First-principles data

When monoclinic Mg₂MnP₂O₈ in P2₁/c is calculated with r²SCAN+U, the αa (300 K) is 1.2 ppm/K, the coefficient of linear thermal expansion (CLTE) parallel to b at 300 K is 13.1 ppm/K and the lattice thermal expansion coefficient (1/c)(dc/dT) at 300 K is 1.5 ppm/K.